Within DFT (r2SCAN), Cd3PbSSe3 (space group Pmm2, no. 25) is found to have a mean atomic volume of 30.3 Å^3/atom.